compound	space group	method	average distance d_avg from S to the 3 nearest atoms [Å]
HfS2Se2Te	P-1	r2SCAN+D3(BJ)	2.608